First-principles data

At the PET-OMAD-S (machine-learned potential) level, InS3SbSe in P1 shows a unit-cell volume (Z = 1) of 167.6 Å³.
At the GFN1-xTB (tight binding) level, ordered Sn0.25Si0.25Ge0.5 in R3m shows a volume of the conventional unit cell (hexagonal axes, 24 atoms) of 612.8 Å³.
According to PBE, delafossite AgRhO2 in R-3m has a unit cell volume (hexagonal axes) of 157.5 Å³, a number of formula units Z of 3 and a volume per atom of 13.13 Å³.
At the PET-MAD-S 1.6 (machine-learned potential) level, GaPtTi6 in Pm-3 shows a volume of the unit cell (Z = 1) of 127.9 Å³ and a volume per atom of 15.98 Å³.
According to PBEsol, Co5Hf in Cmmm has a volume of the unit cell of 140.9 Å³, a number of formula units Z of 2 and a volume per atom of 11.74 Å³.
At the r²SCAN+U level, Ba3O9Ti2V in C2/m shows a unit cell volume (Z = 2) of 381.3 Å³ and a volume per atom of 12.71 Å³.
According to PBEsol, Bi3Ga4InP2 in Imm2 has a volume of the unit cell (Z = 2) of 546.9 Å³.
According to r²SCAN, B2Fe3Hf in P6/mmm has a unit cell volume (Z = 1) of 63.18 Å³.
At the r²SCAN level, CdMgP4Sn2 in Pc shows a cell volume of 404.5 Å³ and a number of formula units Z of 2.
At the r²SCAN+rVV10 level, Ag3Br2Cl6Zr in C2/m shows a unit cell volume (Z = 2) of 601.0 Å³.
According to r²SCAN+D3(BJ), AsI4La4P in C2/m has a cell volume of 718.9 Å³ and a number of atoms in the cell of 20.
According to r²SCAN+U+rVV10, C3H7NNiO7 in P212121 has a volume of the unit cell (76 atoms) of 738.7 Å³ and a volume per atom of 9.720 Å³.